PET-OMat-S (machine-learned potential) gives Al2 As1 In2 P3 [P3m1, trigonal] a conventional cell volume of 193.6 Å³, a number of atoms in the cell of 8 and a volume per atom of 24.20 Å³. rev-vdW-DF2 predicts that Mo3 O12 W1 [Amm2, orthorhombic] has a cell volume of 407.2 Å³, a number of atoms in the cell of 32 and a volume per atom of 12.73 Å³. HSE06 gives PbAg2SiS3Se [P1] a volume of the unit cell of 189.8 Å³, a number of atoms in the cell of 8 and a volume per atom of 23.72 Å³. r2SCAN+rVV10 gives CdI2Cl3 [P-1] a unit cell volume (12 atoms) of 385.1 Å³ and a volume per atom of 32.09 Å³. r2SCAN+rVV10 predicts that Bi4 Ca4 Sr3 [Immm, orthorhombic] has a volume of the conventional unit cell of 783.6 Å³ and a number of atoms in the cell of 22. r2SCAN predicts that Mo7 Sc1 W24 [Fm3̄m, cubic] has a unit cell volume of 2039 Å³ and a number of formula units Z of 4. PBEsol gives Si3Ge5 [Cm] a conventional cell volume (16 atoms) of 348.4 Å³ and a volume per atom of 21.77 Å³. r2SCAN+U gives sodium nickel dioxide [Imma, orthorhombic] a cell volume of 310.4 Å³ and a number of formula units Z of 8. PBEsol gives Ag2 Ge1 Te4 Zn1 [I4̄, tetragonal] a unit cell volume (Z = 2) of 473.8 Å³. r2SCAN predicts that Bi1 Cs4 O12 Ta3 [Im3̄m, cubic] has a conventional cell volume of 577.1 Å³ and a number of atoms in the cell of 40. MACE-MPA-0+D3(BJ) (machine-learned potential) gives O2 Sn1 Zn1 [P2₁/m, monoclinic] a unit cell volume (8 atoms) of 115.8 Å³. SevenNet-0 (machine-learned potential) gives HfTiPd2Ge4 [P4mm] a unit cell volume of 134.5 Å³ and a number of formula units Z of 1.